Calculations on SnZn₅Te₆ in P3m1, #156 with LDA yield a me* of 0.69 m_0. Calculations on wurtzite BeO in P63mc with MS1 yield a me* of 0.58 m_0. Calculations on Cs3CeY2S6 in C2/m with r2SCAN+rVV10 yield a me* of 0.56 m_0. Calculations on C4H7I2NS2 in Cc (at 5 GPa) with mBJ (remark: doubtful) yield a me* of 6.89 m_0. With r2SCAN+rVV10, we obtain for YInBr₆ in C2, #5 a me* of 0.96 m_0. Calculations on Sr2YGaCr2O7 in Ima2 with r2SCAN+U yield a me* of 0.57 m_0. Calculations on tetragonal CaTiO₃ (ε_[001] = -1.5%, uniaxial) with SCAN (remark: doubtful) yield a me* of 0.80 m_0. Calculations on CsRbCu2SSe in Amm2 with HSE06 yield a me* of 0.42 m_0. Calculations on C₁₀H₁₂N₂O₄Zn in P2/c, #13 with r2SCAN+rVV10 yield a me* of 5.40 m_0. With r2SCAN+rVV10, we obtain for UZr₂S₆ in P-31m, #162 a me* of 8.60 m_0. With r2SCAN+rVV10, we obtain for C₁₂H₁₆Cl₂N₄O₅ in P-1, #2 a me* of 12.00 m_0. Calculations on Co4S3OCl4 in P3m1 with HSE06 (remark: doubtful) yield a me* of 1.19 m_0. Calculations on Mg₄WTe₃O₁₆ in C2, #5 with GLLB-SC yield a me* of 0.66 m_0. Calculations on Na2TbWO4(PO4) in Ibca with r²SCAN yield a me* of 3.40 m_0. Calculations on PrSCl in P2₁/c, #14 with r2SCAN+rVV10 yield a me* of 1.10 m_0. Calculations on CaCu3Si3GeO12 in R-3 with GGA-PBEsol (remark: doubtful) yield a me* of 5.04 m_0. Calculations on Ga2TeSe2 in Cc with r2SCAN+rVV10 yield a me* of 0.15 m_0. With r²SCAN, we obtain for Fr₂MnFe(CN)₆ in Fm-3m, #225 a me* of 5.50 m_0. With r2SCAN+rVV10, we obtain for Tl₂TbTmS₄ in P2/m, #10 a me* of 0.87 m_0. With GGA-PBEsol, we obtain for Mg2ZnCd3O6 in P1 a me* of 0.16 m_0. Calculations on Sr₂ZnPAs in P2₁/m, #11 with r²SCAN yield a me* of 0.57 m_0. With HSE06+SOC, we obtain for AgCuHgSnSe₄ in I-4, #82 a me* of 0.05 m_0. With mTASK, we obtain for SrPb₂SnTe₃S in Pm, #6 a me* of 0.32 m_0. Calculations on Ca2AlGaNb2O10 in C2 with EV93 yield a me* of 1.09 m_0. Calculations on C₅FeO₅ in C2/c, #15 (+2% isotropic strain within the (001) plane) with r2SCAN+D3(BJ) (remark: doubtful: two programs disagree under rVV10) yield a me* of 3.90 m_0. With r2SCAN+rVV10, we obtain for Sr₄SiAs₄ in P4₂/nmc, #137 a me* of 0.65 m_0. With r²SCAN, we obtain for CsAgP₂O₆ in P2₁/c, #14 a me* of 0.54 m_0. Calculations on K2DyHoO4 in P2/m with r²SCAN yield a me* of 0.69 m_0. With LMBJ, we obtain for Sc2In3Ga3N8 in P3m1 a me* of 0.31 m_0. Calculations on C₆H₁₀F₆N₂Si in P2/c, #13 with rVV10 yield a me* of 2.53 m_0. Calculations on KCo(SeO4)2 in C2/m with r2SCAN+U yield a me* of 8.80 m_0. Calculations on ZnMnS₂ in P3m1, #156 with r²SCAN yield a me* of 3.10 m_0.